Calculated properties

formula & symmetry & theory & γel [mJ/(mol K²)] \\
\hline
Sc3TiCu4 & P4/mmm & PBEsol+DMFT & 26.672 \\